SrSc3O5 (Cmcm) by r2SCAN meta-GGA => volume of the unit cell 443.5 Å³, number of atoms in the cell 36
CsAgF3 (I4/mcm) by DFT (PBEsol) => cell volume (Z = 4) 342.7 Å³